compound & space group & functional & remark & result \\
\hline
LiY$_2$Rh$_2$ & P4/mbm, #127 & PBEsol & - & unit-cell volume (10 atoms) 200.6 Å³ \\
OsGe & P213 & PET-OMAD-S+D3(BJ) (machine-learned potential) & - & cell volume V 112.2 Å³; number of atoms in the cell 8 \\
Ni2MoGe3 & Pmc21 & PET-OMat-S (machine-learned potential) & - & unit cell volume 171.7 Å³; number of atoms in the cell 12 \\
γ-TeO$_2$ & - & optB88-vdW & doubtful: it relaxed to a cell whose proportions differ from the given one's by over 8% & unit cell volume 188.2 Å³; number of atoms in the cell 12 \\
CdZn$_2$HgSe$_4$ & I$\bar{4}$, #82 & PBEsol & - & unit cell volume (16 atoms) 404.4 Å³ \\
Zr2CN & P-1 & PBE & - & cell volume (Z = 2) 100.9 Å³ \\
LaScFe$_4$ & F$\bar{4}$3m, #216 & SevenNet-0 (machine-learned potential) & - & volume of the conventional unit cell (24 atoms) 387.6 Å³ \\
VFeSb & F-43m & LDA & - & unit cell volume (12 atoms) 181.8 Å³; volume per atom 15.15 Å³ \\
Hg$_2$Cd$_3$Se$_4$Te & Imm2, #44 & PBEsol & - & cell volume 593.1 Å³; number of formula units Z 2; volume per atom 29.66 Å³ \\
β-tridymite SiO$_2$ & - & MACE-MPA-0 (machine-learned potential) & - & unit cell volume 207.5 Å³; number of formula units Z 4; volume per atom 17.29 Å³ \\
Cs4K2SbP & P-6m2 & HSE06 & - & volume of the unit cell (8 atoms) 375.9 Å³ \\
FeNi$_3$ & I4/mmm, #139 & LDA & - & unit-cell volume 81.72 Å³; number of formula units Z 2; volume per atom 10.21 Å³ \\
YScFe$_4$B$_4$ & P4/mmm, #123 & r2SCAN & - & unit cell volume (Z = 1) 111.7 Å³ \\
Gd$_3$AsS$_2$ & P$\bar{3}$m1, #164 & r2SCAN & - & unit cell volume (Z = 1) 138.3 Å³; volume per atom 23.05 Å³ \\
MnCo$_3$Ir$_{12}$ & P4/mmm, #123 & r2SCAN & - & cell volume 218.1 Å³; number of formula units Z 1 \\
Ni$_3$Pd$_3$In$_2$Sn$_4$ & Imm2, #44 & HISS & - & unit cell volume (Z = 2) 443.5 Å³; volume per atom 18.48 Å³ \\